Simulation summary

HSE06 fit to orders, Monte Carlo run on La2CuNiO5 [C2/c], couplings: orders-hse06, transition: Néel, kelvin: 300 (remark: classical, and 729 K with the quantum factor) finished: Néel temperature by the fit to orders in HSE06 = 302 K